Computed values

With r²SCAN with spin–orbit coupling, we obtain for MnFeSi (P3m1) a magnetocrystalline anisotropy constant of -0.16 MJ/m³, a magnetocrystalline anisotropy energy of -0.021 meV per magnetic atom and a magnetic polarization J (spin only) of 0.36 T.
Calculations on Sc2CrHfS6 (R3) with r²SCAN with spin–orbit coupling yield a magnetocrystalline anisotropy constant of 0.30 MJ/m³ and a magnetocrystalline anisotropy energy of 0.38 meV per magnetic atom.
With r²SCAN with spin–orbit coupling, we obtain for CrB (Pnma) a magnetocrystalline anisotropy constant of 0.24 MJ/m³ and a magnetocrystalline anisotropy energy of 0.025 meV per magnetic atom.
Calculations on Zr6Co5Ru (Cmmm) with r²SCAN with spin–orbit coupling yield a magnetocrystalline anisotropy constant of 0.0091 MJ/m³ and a magnetic polarization J (spin only) of 0.30 T.
Calculations on Ti3TaPd2 (P4/mmm) with r²SCAN with spin–orbit coupling yield a magnetocrystalline anisotropy constant of 0.29 MJ/m³ and a magnetocrystalline anisotropy energy of 0.18 meV per magnetic atom.
With r²SCAN with spin–orbit coupling, we obtain for Na2MnScSe4 (P2/m) a magnetocrystalline anisotropy constant of 0.63 MJ/m³, a magnetocrystalline anisotropy energy of 0.70 meV per magnetic atom, an anisotropy field of 6.0 T, a magnetic hardness parameter of 3.40, a theoretical maximum energy product of 14 kJ/m³ and a magnetic polarization J (spin only) of 0.26 T.
With r²SCAN with spin–orbit coupling, we obtain for Hf3Fe8Ir (R3m) a magnetocrystalline anisotropy constant of 4.12 MJ/m³, a magnetocrystalline anisotropy energy of 0.54 meV per magnetic atom, an anisotropy field of 8.3 T, a magnetic hardness parameter of 1.81, a theoretical maximum energy product of 314 kJ/m³ and a magnetic polarization J (spin only) of 1.26 T.
With r²SCAN with spin–orbit coupling, we obtain for FeAsO4 (P6422) a magnetocrystalline anisotropy constant of -0.097 MJ/m³ and a magnetocrystalline anisotropy energy of -0.065 meV per magnetic atom.
Calculations on Y2Co3Ge5 (Ibam) with r²SCAN with spin–orbit coupling yield a magnetocrystalline anisotropy constant of 0.059 MJ/m³, a magnetocrystalline anisotropy energy of 0.059 meV per magnetic atom and a magnetic polarization J (spin only) of 0.06 T.
Calculations on C6H4FeN3O4S (P-1) with r²SCAN with spin–orbit coupling yield a magnetocrystalline anisotropy constant of 0.039 MJ/m³ and a magnetocrystalline anisotropy energy of 0.054 meV per magnetic atom.
Calculations on ZnMn2O4 (I4_1/a) with r²SCAN with spin–orbit coupling yield a magnetocrystalline anisotropy constant of -2.51 MJ/m³ and a magnetocrystalline anisotropy energy of -0.59 meV per magnetic atom.
With r²SCAN with spin–orbit coupling, we obtain for CuMnPdO4 (Imma) a magnetocrystalline anisotropy constant of 1.66 MJ/m³ and a magnetocrystalline anisotropy energy of 0.80 meV per magnetic atom.
Calculations on LiMnIrH6 (F-43m) with r²SCAN with spin–orbit coupling yield a magnetocrystalline anisotropy constant of 0.64 MJ/m³ and a magnetocrystalline anisotropy energy of 0.28 meV per magnetic atom.
With r²SCAN with spin–orbit coupling, we obtain for Ba2MnP2 (Ibam) a magnetocrystalline anisotropy constant of 0.019 MJ/m³ and a magnetocrystalline anisotropy energy of 0.016 meV per magnetic atom.
Calculations on RaCrN3 (P2_1/m) with r²SCAN with spin–orbit coupling yield a magnetocrystalline anisotropy constant of 0.12 MJ/m³, a magnetocrystalline anisotropy energy of 0.058 meV per magnetic atom and a magnetic polarization J (spin only) of 0.15 T.
With r²SCAN with spin–orbit coupling, we obtain for HfTi4Ta (C2/m) a magnetocrystalline anisotropy constant of 2.17 MJ/m³ and a magnetocrystalline anisotropy energy of 0.38 meV per magnetic atom.
With r²SCAN with spin–orbit coupling, we obtain for MnC10O2N8H8 (P-1) a magnetocrystalline anisotropy constant of 0.016 MJ/m³ and a magnetocrystalline anisotropy energy of 0.030 meV per magnetic atom.
Calculations on AcMnO4 (I4_1/amd) with r²SCAN with spin–orbit coupling yield a magnetocrystalline anisotropy constant of 0.28 MJ/m³ and a magnetocrystalline anisotropy energy of 0.17 meV per magnetic atom.
Calculations on MnInWO6 (P4_2nm) with r²SCAN with spin–orbit coupling yield a magnetocrystalline anisotropy constant of -0.38 MJ/m³, a magnetocrystalline anisotropy energy of -0.25 meV per magnetic atom and a magnetic polarization J (spin only) of 0.45 T.
With r²SCAN with spin–orbit coupling, we obtain for TiV2Se4S2 (P3m1) a magnetocrystalline anisotropy constant of -0.60 MJ/m³, a magnetocrystalline anisotropy energy of -0.35 meV per magnetic atom and a magnetic polarization J (spin only) of 0.12 T.
Calculations on MoCoRu2 (P4/mmm) with r²SCAN with spin–orbit coupling yield a magnetocrystalline anisotropy constant of 0.35 MJ/m³ and a magnetocrystalline anisotropy energy of 0.12 meV per magnetic atom.
With r²SCAN with spin–orbit coupling, we obtain for VTe4 (P4/nbm) a magnetocrystalline anisotropy constant of 0.45 MJ/m³ and a magnetocrystalline anisotropy energy of 0.40 meV per magnetic atom.
With r²SCAN with spin–orbit coupling, we obtain for V4GaAsN2 (P-6m2) a magnetocrystalline anisotropy constant of -0.24 MJ/m³ and a magnetocrystalline anisotropy energy of -0.035 meV per magnetic atom.
With r²SCAN with spin–orbit coupling, we obtain for Fe2RhPt8 (C2/m) a magnetocrystalline anisotropy constant of 3.04 MJ/m³, a magnetocrystalline anisotropy energy of 1.5 meV per magnetic atom, an anisotropy field of 11 T, a magnetic hardness parameter of 2.69, a theoretical maximum energy product of 105 kJ/m³ and a magnetic polarization J (spin only) of 0.73 T.